Compound  Symmetry  System  Theory  Volume [Å³ per atom]
Rb2SeCl4Br2  I4/mmm  -  PBEsol  29
hexagonal GaBNAs  P-6m2, #187  -0.5% biaxial strain in the (0001) plane  PET-OMAD-S+D3(BJ) (machine-learned potential)  15